DFT results

Calculations on holes in Ta3Sb(PO4)6 (R3) with r²SCAN+SOC (remark: The holes are so heavy that they may hop rather than move in bands, which the calculation assumes) yield a Seebeck coefficient at 900 K (doping 1e+18 per cm³) of 721 μV/K, a Seebeck coefficient at 900 K (doping 1e+19 per cm³) of 522 μV/K, a Seebeck coefficient at 900 K (doping 1e+20 per cm³) of 322 μV/K and a Seebeck coefficient at 900 K (doping 1e+21 per cm³) of 102 μV/K. With r²SCAN+SOC, we obtain for electrons in Ti2Sn (No. 194) (remark: The undoped crystal's own electrons and holes change the coefficient by 10 μV/K or more up to 10²¹ per cm³ at 300 K, up to 10²¹ at 600 K and up to 10²¹ at 900 K, and the second set's often at heavier doping and lower temperature too. Those values, of which some even have their sign reversed, hang on the overlap, and on giving electrons and holes the same relaxation time. HSE06 gives these bands no gap) a Seebeck coefficient at 900 K (doping 1e+18 per cm³) of 8 μV/K, a Seebeck coefficient at 900 K (doping 1e+19 per cm³) of 8 μV/K, a Seebeck coefficient at 900 K (doping 1e+20 per cm³) of 5 μV/K and a Seebeck coefficient at 900 K (doping 1e+21 per cm³) of -20 μV/K.